DFT results

r2SCAN meta-GGA predicts that CaBiO2Br (space group P21/m) has an average QTAIM charge of Ca of 1.59 e, an average QTAIM charge of Bi of 1.84 e, an average QTAIM charge of O of -1.32 e and an average QTAIM charge of Br of -0.80 e.

r2SCAN meta-GGA predicts that AcAlMoO$_6$ (space group P312) has an average QTAIM charge of Al of 2.59 e, an average QTAIM charge of Ac of 2.43 e, an average QTAIM charge of Mo of 2.89 e and an average QTAIM charge of O of -1.32 e.

r2SCAN meta-GGA predicts that La$_3$Ni$_4$In$_4$ (space group Immm) has an average QTAIM charge of La of 1.33 e, an average QTAIM charge of Ni of -0.85 e and an average QTAIM charge of In of -0.15 e.

r2SCAN meta-GGA gives Ca$_2$AgNiN$_2$ (space group Pmmm) an average QTAIM charge of Ag of 0.12 e, an average QTAIM charge of Ca of 1.44 e, an average QTAIM charge of Ni of 0.08 e and an average QTAIM charge of N of -1.54 e.